Calculated properties

triclinic CuAg2AsO4 (P1, No. 1)
functional: HSE06
calculated Eg: 1.10 eV

orthorhombic Dy2S3 (Pnma, No. 62), temperature: 300 K
functional: r2SCAN
upper cut-off frequency enclosing 50% of the integrated spectral thermal conductivity κ(ω): 51 cm⁻¹
upper cut-off frequency enclosing 90% of the integrated spectral thermal conductivity κ(ω): 127 cm⁻¹

KZnGaF6 (Imma)
functional: HSE06
calculated Eg: 6.33 eV

CmSeI (Pmmn)
functional: r2SCAN+rVV10
energy above hull (E_hull): 26 meV/atom
atomisation energy per atom: 4.57 eV atom⁻¹
volumetric mass density: 6.83 g/cc
net magnetic moment: 0.00 μB per formula unit
E_form (SOC): -1.778 eV atom⁻¹

La5RhAu2N (Cmc21)
functional: r2SCAN
La 5d orbital occupancy per atom: 2.0
occupied La 5d band centre relative to EF: -2.18 eV
La 4f orbital occupancy per atom: 0.2
occupied La 4f band centre relative to EF: -2.31 eV
Rh 4d orbital occupancy per atom: 8.3
occupied Rh 4d band centre relative to EF: -2.87 eV

tetragonal Sn3Pd4NiSr2 (P-4m2, No. 115)
functional: r2SCAN
magnetization M: 0.00 μB/atom

monoclinic ThPo2Br2 (C2/m, No. 12), temperature: 300 K
functional: r2SCAN+rVV10
median vg of heat-carrying phonons along the κ_max direction: 1.0 km s⁻¹
median τph (heat carriers, highest-κ direction): 11 ps

rhombohedral SnIn2ZnO6 (R3, No. 146), Mg substituting for Sn
functional: the study of a defect in DD-RSH-CAM (with r2SCAN's lattice and size correction)
depth of the defect donor level below the conduction band edge (DD-RSH-CAM functional): 2.69 eV
DD-RSH-CAM acceptor ionisation energy of the defect, measured from the valence band edge: 2.43 eV
distance of the deepest charge transition level from the closer band edge, calculated with DD-RSH-CAM: 1.73 eV

Ga(010)/MoSSe monolayer (Se side down) contact
functional: r2SCAN+rVV10
ideal work of separation (unrelaxed): 0.313 J m⁻²
interface distance d: 3.497 angstrom
WF of the contact: 4.893 eV

monoclinic PuEr2Cs2S6 (C2/m, No. 12)
functional: r2SCAN+rVV10
remark: 4f levels left out
energy above hull (E_hull): 5 meV/atom
volumetric mass density: 5.15 g/cc
total magnetic moment without the 4f contribution: 0.00 μB per formula unit

stannite-type MnCu2GeTe4
functional: r2SCAN+rVV10
remark: may be too low, without LO-TO splitting
max. phonon frequency: 229 cm⁻¹

tetragonal Ta2Si (I4/mcm, No. 140), -1.6% uniaxial strain parallel to [100]
functional: HISS
DOS within ~0.2 eV of EF: 0.341 states/eV per atom
E_strained − E_unstrained: 3.593 meV/atom
uniaxial stress (tension positive): -4.386 GPa

orthorhombic Y3CBi (Cmmm, No. 65)
functional: r2SCAN
reflectivity for light of wavelength 450 nm: 39 %
reflectivity for light of wavelength 550 nm: 38 %
reflectivity for light of wavelength 633 nm: 39 %
reflectivity for light of wavelength 650 nm: 39 %

trigonal Ag2Pt3Ni (P-3m1, No. 164)
functional: r2SCAN
ε2 at 0.5 eV excluding the intraband (Drude) term: 57
ε2 at 0.75 eV excluding the intraband (Drude) term: 46
ε2 at 1 eV excluding the intraband (Drude) term: 32
ε2 at 1.25 eV excluding the intraband (Drude) term: 24
ε2 at 1.5 eV excluding the intraband (Drude) term: 21
ε2 at 2 eV excluding the intraband (Drude) term: 14

Mg2InSbO6 (R3), electrons
functional: HSE06 + spin-orbit coupling
Seebeck coefficient α for a doping density of 1e+18/cm³ at 600 K: -441 μV/K
Seebeck coefficient α for a doping density of 1e+19/cm³ at 600 K: -248 μV/K
Seebeck coefficient α for a doping density of 1e+20/cm³ at 600 K: -90 μV/K

titanite-type TaAlCaO5
functional: r2SCAN with HSE06 band edges
p-type doping limit above the VBM: 1.81 eV
n-type doping limit (E_CBM − EF): 0.67 eV